Calculations on Co7Fe2Si3O16 [#160] with DFT (r2SCAN) yield a volume of the unit cell (hexagonal axes, Z = 3) of 820.7 Å³. With DFT (r2SCAN), we obtain for RbLiGeF6 [P312] a volume of the unit cell of 138.7 Å³ and a number of atoms in the cell of 9. With r2SCAN+U, we obtain for TlNiTcF6 [#74] a volume of the unit cell of 556.9 Å³ and a number of atoms in the cell of 36. Calculations on HoAl3(BO3)4 [R32] with DFT (r2SCAN) yield a volume of the unit cell (hexagonal axes, 60 atoms) of 537.0 Å³. With DFT (PBEsol), we obtain for In4PAs3 [#160] a volume of the unit cell (hexagonal axes) of 660.6 Å³ and a number of formula units Z of 3. Calculations on HfTiInAl [#139] with hybrid DFT (HSE06) yield a volume of the unit cell of 301.3 Å³ and a number of formula units Z of 4. Calculations on HfTiCN [#156] with DFT (PBEsol) yield a volume of the unit cell of 44.65 Å³ and a number of formula units Z of 1. Calculations on SiS2 [#194] with DFT (LDA) yield a volume of the unit cell of 102.4 Å³, a number of formula units Z of 2 and a volume per atom of 17.07 Å³. Calculations on LuFeNi2B2 [#65] with DFT (r2SCAN) yield a volume of the unit cell of 127.6 Å³ and a number of formula units Z of 2. With DFT (r2SCAN), we obtain for Tb2Al3C3H2 [R3m] a volume of the unit cell (hexagonal axes, Z = 3) of 369.0 Å³. With MACE-MPA-0+D3(BJ) (machine-learned potential), we obtain for LiIO3 [#173] a volume of the unit cell (10 atoms) of 129.4 Å³. Calculations on MgHfSiO5 [#9] with DFT (PBEsol) yield a volume of the unit cell of 390.0 Å³ and a number of formula units Z of 4. Calculations on ZnIn2SnAs4 [#121] with r2SCAN+rVV10 yield a volume of the unit cell of 424.3 Å³ and a number of formula units Z of 2. With r2SCAN+rVV10, we obtain for Hg3CdBr8 [#166] a volume of the unit cell (hexagonal axes) of 1055 Å³ and a number of formula units Z of 3. With DFT (r2SCAN), we obtain for Ca2Pd3AgGa4 [#115] a volume of the unit cell (Z = 1) of 191.5 Å³. Calculations on NaZnP [#187] with optB88-vdW yield a volume of the unit cell of 62.47 Å³ and a number of atoms in the cell of 3. With DFT (PBEsol), we obtain for ZnAl3AsSe4 [#1] a volume of the unit cell (9 atoms) of 212.3 Å³. With DFT (PBEsol), we obtain for Al a volume of the unit cell of 64.73 Å³ and a number of atoms in the cell of 4. Calculations on AgAlGeO4 [#82] with MACE-MPA-0 (machine-learned potential) yield a volume of the unit cell (Z = 2) of 210.9 Å³ and a volume per atom of 15.07 Å³. Calculations on Ga3AlP3As [#8] with DFT (PBE) yield a volume of the unit cell of 344.3 Å³ and a number of formula units Z of 2. Calculations on Ta4GeC2 [#63] with DFT (r2SCAN) yield a volume of the unit cell (28 atoms) of 383.9 Å³. With PET-OMat-S (machine-learned potential), we obtain for NbSi3CGe3 [#160] a volume of the unit cell (hexagonal axes) of 448.0 Å³, a number of formula units Z of 3 and a volume per atom of 18.67 Å³. Calculations on RuAs4 [#2] with hybrid DFT (HSE06) yield a volume of the unit cell (Z = 3) of 281.5 Å³. With r2SCAN+D4, we obtain for Bi2Ge2Te5 [C2/m] a volume of the unit cell (18 atoms) of 586.3 Å³. Calculations on CePa2 [#191] with DFT (PBE) yield a volume of the unit cell of 76.23 Å³ and a number of atoms in the cell of 3. Calculations on InTi2N3 [#164] with DFT (r2SCAN) yield a volume of the unit cell of 63.24 Å³ and a number of formula units Z of 1. With DFT (LDA), we obtain for phi-AgIn2 a volume of the unit cell (12 atoms) of 252.0 Å³ and a volume per atom of 21.00 Å³. With HSE06+D3(BJ), we obtain for Sb2S [#129] a volume of the unit cell (6 atoms) of 137.2 Å³. Calculations on Si5C3Ge2 [#119] with PBE+D3(BJ) yield a volume of the unit cell of 274.5 Å³, a number of formula units Z of 2 and a volume per atom of 13.73 Å³. Calculations on Pt7Pb [#225] with WC yield a volume of the unit cell of 512.3 Å³ and a number of atoms in the cell of 32. With SevenNet-l3i5 (machine-learned potential), we obtain for Eu2HgSeTe2 [#139] a volume of the unit cell (Z = 2) of 395.8 Å³ and a volume per atom of 32.98 Å³. Calculations on In4Al2NSb5 [#6] with hybrid DFT (HSE06) yield a volume of the unit cell of 349.8 Å³, a number of formula units Z of 1 and a volume per atom of 29.15 Å³.